Simulation summary

DFT (LDA) run on CuPt-ordered Ga2AsSb finished: volume of the unit cell (hexagonal axes) = 300.2 Å³, number of formula units Z = 3
SevenNet-l3i5 (machine-learned potential) run on rhombohedral Be4NaAs3 (space group R-3m) finished: volume of the unit cell (hexagonal axes, Z = 3) = 391.8 Å³, volume per atom = 16.33 Å³